Calculated properties

Formula & Symmetry & System & Method & Remark & Result \\
\hline
Sn6 V6 Zr1 & P6/mmm & - & DFT-r2SCAN & - & Curie–Weiss temperature -849 K \\
As4 Fe2 Hf2 Pd2 Ti1 & Pm & - & DFT-r2SCAN & - & formation energy from the elements -0.70 eV/atom \\
Ba1 Cs1 P1 S4 & Pnma & - & r2SCAN+rVV10 & - & conduction-band density-of-states effective mass 0.66 m_e; Nc at 300 K 1.4e+19 cm^-3; energy difference between the first and second conduction bands 0.34 eV; hole mass 1.4 m_e; valence band DOS mass 3.0 m_e; effective density of states at the valence band edge at 300 K 1.3e+20 cm^-3 \\
Ce1 O1 P1 Pt1 & P4/nmm & at 8 GPa & DFT-PBEsol & - & average volume per atom 14.8 A^3/atom \\
rock salt AlN & - & vacancy on the Al sublattice & r2SCAN with HSE06 band edges & further charges may be stable & number of singly occupied orbitals in the -2 charge state 1; number of singly occupied orbitals in the -3 charge state 0.00 \\
Hg3 S1 Te2 & Cmc2₁ & - & SG4 & - & average volume per atom 31.2 A^3/atom \\
Ca5P4 & Cmce & - & DFT-r2SCAN & - & bulk elastic modulus 55 GPa \\
Cr2 Ga1 Te4 & Fd3̄m & - & r2SCAN+rVV10 & - & m(Ga) 0.05 μB; m(Cr) 3.37 μB; m(Te) -0.11 μB \\
B2 H6 Mg1 O7 & P4₂/n & - & DFT-r2SCAN & - & B/G ratio 1.41; longitudinal elastic wave velocity (vl) 6.90 km/s; transverse wave speed cT 4.17 km/s; Debye sound velocity vD 4.61 km/s; TD 706 K; minimum lattice thermal conductivity κ_min 2.2 W/mK \\
Sn1 Te1 & Pnma & H interstitial defect & r2SCAN+rVV10 with HSE06 band edges & further charges may be stable & transition level (+/-) above Ev 0.37 eV; transition level (+/-) below Ec 0.09 eV \\
Ti3Rh5 & Pbam & (100) surface, ending in Rh over Ti & DFT-r2SCAN & - & isotropic part of the surface stress tensor (positive for tension) 1.9 N/m \\
SrZnIn & P63/mmc & - & DFT-r2SCAN & - & R at λ = 450 nm 31 %; R at λ = 550 nm 56 %; R at λ = 633 nm 68 %; R at λ = 650 nm 69 % \\
Cr2HfS4 & C2/m & - & DFT-r2SCAN & - & average on-site IFC (Cr) 132 N/m; average on-site IFC (Hf) 156 N/m; average on-site IFC (S) 124 N/m \\
Li3PuSb2 & P-3m1 & - & DFT-r2SCAN & - & plasma frequency 0.59 eV; rms Fermi velocity ⟨v_F²⟩^(1/2) 2.10 ×10⁵ m/s; ρ0λ product 560 ×10⁻¹⁶ Ω m²; minimum unscreened plasma frequency 0.35 eV; plasma frequency along the direction where it is highest 0.68 eV; resistivity scaling figure of merit ρλ for the best axis 432 ×10⁻¹⁶ Ω m² \\
Mg1 Mn1 S8 Sc4 & R3m & at 300 K & DFT-r2SCAN & - & heat-carrier mean free path (median) 69 nm; median group velocity of heat-carrying phonons 3.0 km/s; median lifetime of heat-carrying phonons 19 ps \\
RbICl & P1 & on the lattice of KICl & DFT-r2SCAN & - & lowest zone-center optical phonon frequency (negative if imaginary) 11.82 1/cm; average high-frequency dielectric constant 3.394; n∞ (orientational average) 1.842 \\